DFT results

| formula | space group | case | theory | remark | result |
|---|---|---|---|---|---|
| anti-CdCl2-type Cs2O | R-3m | - | r2SCAN+rVV10 and r2SCAN | - | electron Frohlich coupling 1.71; electron polaron binding 64 meV; electron polaron mass 0.51 m_e; hole Frohlich coupling 4.16; hole polaron binding 163 meV; hole polaron mass 5.9 m_e |
| orthorhombic Cu4 Sc3 Si4 | Immm, orthorhombic | gap: HSE06, wavelength: 365, period: 100, width: 30, height: 150 | PBEsol, with independent particles | - | film's refractive index n at 365 nm 2.61; film's extinction coefficient k at 365 nm 2.68 |
| tetragonal Au1 Ga1 Mg2 Sr1 | I4mm, tetragonal | - | r²SCAN | - | electrons per atom (filled shells, Au 5d) 9.8; band centre from the Fermi level (filled shells, Au 5d) -4.90 eV; electrons per atom (filled shells, Ga 4s) 1.7; band centre from the Fermi level (filled shells, Ga 4s) -6.08 eV; electrons per atom (filled shells, Ga 4p) 3.3; band centre from the Fermi level (filled shells, Ga 4p) -1.72 eV |
| orthorhombic Ba2 N3 V1 | Cmce, orthorhombic | vacancy on the nitrogen sublattice, site (0, 0.1, 0.37), multiplicity 8, Wyckoff letter f | DD-RSH-CAM | further charges may be stable | transition level above valence band (+2/+1) 1.14 eV; transition level below conduction band (+2/+1) 1.71 eV; transition level above valence band (+1/0) 2.83 eV; transition level below conduction band (+1/0) 0.02 eV |